r2SCAN+rVV10 with the gap of G0W0 from r2SCAN, with independent particles predicts that ZnIr₂Te₄ in Fd3̄m (gap: G0W0, wavelength: 365, period: 100, width: 30, height: 150) has a film RI at 365 nm of 2.90 and a film extinction coefficient at 365 nm of 2.27.
r2SCAN+rVV10, with independent particles predicts that cubic tricobalt tetraselenide (gap: own, wavelength: 365, period: 100, width: 30, height: 150) has a film RI at 365 nm of 2.68 and a film extinction coefficient at 365 nm of 2.04.